Computed values

CaH6Ni2Sr (P4/nmm, #129) was studied in r2SCAN, where its contrast of the reflectance between polarisations at 555 nm equals 2 points.